formula; symmetry; method; result
Zr3RuRh2; P4/mmm; DFT-r2SCAN; resistivity times mean free path along worst axis 9.01 ×10⁻¹⁶ Ω m²
La12Co6Ag; Im-3; r²SCAN+SOC; "magnetic anisotropy constant 0.13 MJ/m³; magnetic anisotropy energy 0.070 meV per magnetic atom"